Calculated properties

r2SCAN+rVV10 run on YGaI (P-3m1) finished: cell volume (Z = 2) = 171.6 Å³
DFT-r2SCAN run on Mg4CdS5 (I-4m2, no. 119) finished: cell volume = 464.0 Å³, number of formula units Z = 2, volume per atom = 23.20 Å³
DFT-HSE06 run on PbSnGePAs (P1, no. 1) finished: cell volume (5 atoms) = 133.3 Å³
DFT-PBE run on SrCo2As2 (I4/mmm, no. 139) finished: cell volume (10 atoms) = 186.3 Å³
DFT-r2SCAN run on Ru4NiSi5 (C2/m) finished: cell volume = 243.4 Å³, number of formula units Z = 2
SevenNet-l3i5 (machine-learned potential) run on IrInF6 (R-3m, no. 166) finished: cell volume (hexagonal axes, Z = 3) = 465.1 Å³
DFT-r2SCAN run on SrIrB (Cmce) finished: cell volume (Z = 8) = 473.3 Å³
DFT-PBEsol run on SrInAlTe4 (P4/nbm, no. 125) finished: cell volume (Z = 2) = 473.2 Å³
PET-OMAD-S (machine-learned potential) run on ScIn3N4 (Pm-3m, no. 221) finished: cell volume = 98.15 Å³, number of formula units Z = 1
PBEsol+D3(BJ) run on MgAlInS2Te2 (C2) finished: cell volume (14 atoms) = 379.3 Å³, volume per atom = 27.09 Å³
DFT-HSE06 run on YBiO3 (R3c, no. 161) finished: cell volume (hexagonal axes) = 483.3 Å³, number of formula units Z = 6, volume per atom = 16.11 Å³
DFT-r2SCAN run on LaAg3Zn2 (Cmcm, no. 63) finished: cell volume (24 atoms) = 483.8 Å³, volume per atom = 20.16 Å³
r2SCAN+rVV10 run on Sr2ScVO6 (Fm-3m) finished: cell volume (40 atoms) = 484.8 Å³, volume per atom = 12.12 Å³
r2SCAN+rVV10 run on CsTl2InCl4 (P2/m, no. 10) finished: cell volume (Z = 1) = 274.0 Å³
DFT-PBE run on LaGdV2O6 (P4/mmm) (remark: not the ground state) finished: cell volume = 116.1 Å³, number of atoms in the cell = 10
DFT-r2SCAN run on CoRh2Pt6 (C2/m, no. 12) finished: cell volume = 264.1 Å³, number of atoms in the cell = 18
HSEsol+SOC run on TiNbSb (Pnma, no. 62) finished: cell volume = 222.2 Å³, number of atoms in the cell = 12
MACE-MPA-0 (machine-learned potential) run on Mo2CoB2 (Immm, no. 71) finished: cell volume = 103.0 Å³, number of formula units Z = 2
DFT-r2SCAN run on RbNCO (R3m, no. 160) finished: cell volume (hexagonal axes, Z = 3) = 275.0 Å³
MACE-MPA-0 (machine-learned potential) run on Mg2Hf2AsP3 (Pm, no. 6) finished: cell volume = 153.0 Å³, number of formula units Z = 1
DFT-r2SCAN run on Nb3N2 (C2/m, no. 12) finished: cell volume = 248.2 Å³, number of formula units Z = 4, volume per atom = 12.41 Å³
DFT-PBEsol run on Cs3OCl (I4/mcm, no. 140) finished: cell volume = 692.8 Å³, number of formula units Z = 4
rigid-ion Morse (force field) run on Mg3ZnO4 (Cmmm) finished: cell volume = 150.5 Å³, number of formula units Z = 2, volume per atom = 9.407 Å³
r2SCAN+U run on Co2O(PO4) (C2/c) finished: cell volume = 346.6 Å³, number of atoms in the cell = 32